Computed values

crystal, space group, system, functional, remark, result
C15H22O, P21, -, r2SCAN+rVV10 shifted to the HSE06 gap, -, refractive index extrapolated to infinite wavelength 1.66; high-frequency relative permittivity 2.75; refractive index n (λ = 589 nm) 1.68; long-wavelength refractive-index anisotropy 0.120; birefringence (λ = 589 nm) 0.140; Abbe number (νd) 37
Ti3O5, P2/c, -, r2SCAN+U, -, highest spin moment in any atom-centred sphere 0.63 Bohr magnetons; energy of the lowest competing magnetic order relative to the lowest altermagnetic order 0.0 meV per magnetic atom
Sc5Mg2Ir2Pd, P4/mbm, -, r2SCAN, -, partial DOS of Sc 3d states at EF per eV and Sc atom 1.10; partial DOS of Ir 5d states at EF per eV and Ir atom 0.34; partial DOS of Pd 4d states at EF per eV and Pd atom 0.20
monoclinic F2I2O6Sn, "P21, monoclinic", "nanosheet, 1-layer-thick film", rVV10, -, energy of cleavage 0.50 J/m^2
monoclinic CeH8KN4, "C2/c, monoclinic", -, r2SCAN, -, local magnetic moment on Ce 0.96 Bohr magnetons
alpha-titanium nitride iodide, -, "iodine-on-nitrogen antisite defect, chemical potential limit: equilibrium with host decomposition phases", r2SCAN+rVV10 with HSE06 band edges, further charges may be stable, "E_f(q = +2, EF = E_VBM) 2.81 eV"
monoclinic Cd2S3Sn, "C2/m, monoclinic", "chemically ordered, C2/m", PBEsol, -, mean atomic volume 21.0 Å³ per atom
In2Ga2NSb3, P3m1, -, MVS, -, density of states within about 0.2 eV of the Fermi energy 0.108 states/eV per atom
monoclinic Co2Ni2Pt5, "C2/m, monoclinic", -, r2SCAN, -, 3d orbital population per Co atom (occupied states) 7.6; occupied Co 3d band center relative to the Fermi level -2.81 eV; 3d orbital population per Ni atom (occupied states) 8.7; occupied Ni 3d band center relative to the Fermi level -2.09 eV; 5d orbital population per Pt atom (occupied states) 9.0; occupied Pt 5d band center relative to the Fermi level -3.74 eV
K2SCl4I2, I4/mmm, -, r2SCAN, -, electron effective mass m* 0.35 mₑ
rhombohedral Mn15NiO32, "R-3m, rhombohedral", -, r2SCAN+U, -, magnetization M 0.94 μB per atom
beta-mercury(II) iodate, -, negative charge carriers (e⁻), HSE06+SOC, -, maximum PF/τ at 300 K 6.9 ×10¹⁰ W/(m K² s); maximum PF/τ at 600 K 15 ×10¹⁰ W/(m K² s); maximum PF/τ at 900 K 20 ×10¹⁰ W/(m K² s)
CrTaMoO6, C2/c, -, r2SCAN+U, -, magnitude of the Cr spin magnetic moment with spin-orbit coupling 2.43 Bohr magnetons; magnitude of the Mo spin magnetic moment with spin-orbit coupling 1.20 Bohr magnetons; net spin magnetisation including spin-orbit coupling 5.00 μB per formula unit
tetragonal Mn2Si2Yb, "I4/mmm, tetragonal", "neutral manganese monovacancy, manganese-rich environment", r2SCAN, -, unrelaxed E_form 1.89 eV; net magnetic moment change Δμ 3.4 Bohr magnetons
monoclinic CaCu3O14P4, "P21/c, monoclinic", -, r2SCAN+U, -, heat of formation -2.19 eV/atom
rhombohedral Co2Ni2Pd3, "R3m, rhombohedral", "(11-20) face, 3.9-Å-thick slab", EAM (force field), -, γ_surf 1.92 J/m^2